DFT results

Within r²SCAN+rVV10, from the optical spectrum, Hg2Ba [Imma] is found to have a plasma energy of the free electrons of 3.24 eV.